DFT results

We ran r2SCAN on VNi4Zn3 (P4/mmm) and found that its unit cell volume (8 atoms) is 92.56 Å³.
When ZnSiB2O6 (P2) is calculated with r2SCAN, the volume of the unit cell is 101.6 Å³ and the number of formula units Z is 1.